Computed values

crystal; space group; system; theory; remark; result
CuInTe2; I-42d, no. 122; interstitial indium (In_i), defect formation energy minimized over growth conditions; r²SCAN+rVV10 with HSE06 band edges; -; "energy of formation for net charge +2 with the electron chemical potential at the VBM 1.69 eV; energy of formation for net charge +1 with the electron chemical potential at the VBM 2.21 eV; energy of formation for net charge -1 with the electron chemical potential at the VBM 3.95 eV"
C11H13NO3; P-1; -; r²SCAN+rVV10; -; "convex hull distance ΔE_hull 147 meV atom⁻¹; energy of cohesion 4.89 eV per atom; calculated density 1.43 g/cm^3"
Ba2LaZn; P4mm; -; r2SCAN; -; "shortest La–Zn bond length 3.17 Å; shortest Ba–Zn bond length 3.54 Å; first-neighbor distance r(Ba–Ba) 4.00 Å"
Zr2O; P-3m1, no. 164; -; r2SCAN; -; volume per atom 16 Å³/atom
MgCoSiO4 olivine; -; -; r²SCAN+U; -; "Mg root mean square displacement (1D RMSD) at 298 K 0.074 Å; Co root mean square displacement (1D RMSD) at 298 K 0.069 Å; Si root mean square displacement (1D RMSD) at 298 K 0.061 Å; O root mean square displacement (1D RMSD) at 298 K 0.074 Å"
MoGeO2; R-3m, no. 166; uniaxial [11-20] strain of -3%, laterally clamped; HSE06; -; softest optical mode frequency at q = 0 (negative if unstable) 81.91 cm⁻¹
Na4WO2N2; P-1; -; r2SCAN; -; "shortest W–N bond length 1.81 Å; shortest W–O bond length 1.87 Å; shortest Na–O bond length 2.29 Å; shortest Na–N bond length 2.38 Å"
Tc2Al; I4/mmm, no. 139; (110)-oriented surface; r2SCAN; -; surface energy σ 2.6 J m⁻²
YNi4Zn; Cmmm, no. 65; -; r2SCAN; -; volume per atom 14 Å³/atom
Ru on BeTe(110); -; -; r2SCAN; -; γ_int 1.76 J m⁻²
cubic Cu (111)/cubic Li3Sb (111); -; -; r²SCAN+rVV10; this method failed a lab check: work of separation; interfacial work of separation 1.17 J m⁻²
SrCaBr4; P2/m; -; r²SCAN+rVV10; -; theoretical E_g (direct) 4.89 eV
TbRhSn; P-62m; neutral Tb vacancy, Tb-rich; r2SCAN; -; ΔE_f 3.9 eV
Pu2F5; C2/c, no. 15; -; r2SCAN; -; bulk modulus B 91 GPa
Tl2AcOs3O12; R-3m, no. 166; -; r2SCAN; -; heat of formation -1.4 eV per atom
NaLi8NSe3; Pm-3m; -; r2SCAN; -; heat of formation -1.1 eV per atom